| crystal | space group | case | method | remark | result |
|---|---|---|---|---|---|
| C11H22INO2 | P21 | - | r²SCAN+rVV10 | - | magnitude of CQ(I) 123 MHz; maximum iodine nuclear quadrupole resonance (NQR) frequency 35.5 MHz |
| monoclinic SnNa3Si3O9F | C2/m, #12 | at T = 300 K | r2SCAN meta-GGA | - | cubic force at classical thermal amplitudes (% of harmonic) 15; percentage of the inverse lifetime of heat-carrying phonons due to four-phonon collisions 23; tunnelling contribution as a percentage of thermal conductivity 23 |
| monoclinic LuTbBr3 | C2/m, #12 | - | r²SCAN+rVV10 | 4f moments left out | total magnetic moment per atom 0.00 Bohr magnetons per atom |
| tetragonal Ir3MoTi4 | I4/mmm, #139 | - | BLYP | - | DOS near EF (about ±0.2 eV) 0.604 states/eV per atom |
| 2D heterostructure ZrNCl/BiI3 | - | - | HSE06 with r²SCAN's spin-orbit shift | - | calculated band gap of the bottom layer 2.16 eV; calculated band gap of the top layer 2.88 eV |
| Li3Ir2Ga3 | R3m | - | r2SCAN meta-GGA | - | mean atomic volume 13.5 A^3/atom |
| I4/mcm Ta2B(001)/P4/nmm LaCuOS(001) Schottky contact | - | - | r²SCAN+rVV10 with HSE06 band edges | this method failed a lab check: a barrier's change between two metals on one substrate | n-type Schottky barrier height 1.41 eV; p-type Schottky barrier height 1.45 eV |
| cubic RuInRa2O6 | Fm-3m, #225 | - | r2SCAN meta-GGA | - | Weiss constant θ -150 K |
| Ni3Si2 | Cmcm | interstitial B | r2SCAN meta-GGA | - | binding energy of an extra boron atom to the host lattice -1.22 eV; volume occupied by a single inserted B atom 7.0 Å3; change in total magnetic moment of the cell on adding one B atom 0.00 μ_B |
| orthorhombic Cu8La6P8O3 | C222, #21 | - | r2SCAN meta-GGA | - | bare plasma frequency ωpl 1.77 eV; √⟨v_F²⟩ 3.80 ×10⁵ m/s; figure of merit ρ0λ 68.2 ×10⁻¹⁶ Ω m²; ħω_p,min 0.64 eV; maximum plasma energy ħω_p 2.12 eV; figure of merit ρλ along the optimal transport axis 48.3 ×10⁻¹⁶ Ω m² |
| triclinic Sr2BaGe3S9 | P-1, #2 | - | r²SCAN+rVV10 | - | n(Ba 5p) per atom summed over filled states 6.0; centre of gravity of the occupied Ba 5p states with respect to the top of the valence band -12.07 eV; n(Ge 4s) per atom summed over filled states 1.2; centre of gravity of the occupied Ge 4s states with respect to the top of the valence band -10.07 eV; n(Ge 4p) per atom summed over filled states 2.2; n(S 3p) per atom summed over filled states 4.9 |
| cubic Al20Cr2Ho | Fd-3m, #227 | - | r2SCAN meta-GGA | - | principal component of the electric field gradient at the holmium site 0.00 ×10²¹ V/m²; principal component of the electric field gradient at the chromium site -1.83 ×10²¹ V/m²; Cr quadrupolar asymmetry parameter ηQ 0.00; magnitude of CQ(Cr) 6.65 MHz; maximum chromium nuclear quadrupole resonance (NQR) frequency 3.32 MHz |
| triclinic Hg2ZnS3 | P1, #1 | - | rVV10 | - | effective mass of electrons 0.43 m0 |
| hexagonal Nb4PdSe8 | P6_3/mmc, #194 | - | r2SCAN meta-GGA | - | mean net atomic charge of Pd from Bader analysis 0.25 e; mean net atomic charge of Nb from Bader analysis 1.44 e; mean net atomic charge of Se from Bader analysis -0.75 e |
| ZnWF6 | R-3 | - | r²SCAN+U | - | highest lattice vibrational frequency 649 cm⁻¹; average phonon frequency ⟨ω⟩ 259 cm⁻¹; equivalent Debye temperature for the first phonon frequency moment 497 K; maximum phonon gap 18 cm⁻¹; zero-point energy 48.2 meV/atom; specific isochoric heat capacity cv at T = 298 K 0.469 J/g·K |
| orthorhombic AuY4Te3 | Cmmm, #65 | - | r²SCAN+rVV10 | - | G-modulus 30.6 GPa; modulus of elasticity 79.0 GPa; Poisson's ratio ν 0.29; theoretical density 6.82 g/cc; incompressibility K 63.2 GPa; universal elastic anisotropy (AU) 1.9 |
| orthorhombic UPd3Rb2S6 | Fmmm, #69 | - | r2SCAN meta-GGA | - | size of the spin moment per uranium atom with spin-orbit interaction included 1.67 μ_B; net spin moment μS from a spin-orbit calculation 1.89 μB per formula unit |
| rhombohedral AlGaP2 | R3m, #160 | - | r2SCAN meta-GGA | - | mn* parallel to the (001) plane 0.41 m0; effective mass of electrons along the crystallographic c axis 0.30 m0 |
| orthorhombic Rh3La2Si5 | Ibam, #72 | - | r2SCAN meta-GGA | - | median phonon energy weighted by contribution to the resistivity at 77 K 11 meV |
| stannite SnZnAg2S4 | - | p-type carriers | r²SCAN+SOC | The undoped crystal's own electrons and holes change the coefficient by 10 μV/K or more up to 10¹⁸ per cm³ at 600 K and up to 10¹⁹ at 900 K, and the second set's often at heavier doping and lower temperature too. Those values, of which some even have their sign reversed, hang on the gap, and on giving electrons and holes the same relaxation time. r2SCAN usually makes a gap too narrow. HSE06 gives these bands a gap of 1.34 eV | Seebeck coefficient α for a doping density of 1e+18/cm³ at 900 K -114 μV/K; Seebeck coefficient α for a doping density of 1e+19/cm³ at 900 K 484 μV/K; Seebeck coefficient α for a doping density of 1e+20/cm³ at 900 K 351 μV/K; Seebeck coefficient α for a doping density of 1e+21/cm³ at 900 K 174 μV/K |
| Ga2AlInN2As2 | Pm | - | HSE06 hybrid DFT | - | mean atomic volume 17.1 A^3/atom |
| monoclinic Mo3TiSe5Te3 | Cm, #8 | ε_biax = +2.25% in the (100) plane | r²SCAN+D3(BJ) | - | longest Mo bond length in the first coordination shell 2.782 Å; perpendicular strain ε⊥ along the (100) normal -1.511 % |
| Mg2AlNbO6 | Fm-3m | - | HSE06 hybrid DFT | - | theoretical density 4.101 g/cc; avg. NN distance rNN 2.013 Å; a-axis length 7.538 Å; average distance d_avg from Mg to the 12 nearest atoms 2.666 Å |
| orthorhombic Cu2MgCa2 | Immm, #71 | - | r2SCAN meta-GGA | - | mean Bader atomic volume of calcium 15.8 Å3; mean Bader atomic volume of magnesium 15.7 Å3; mean Bader atomic volume of copper 33.6 Å3 |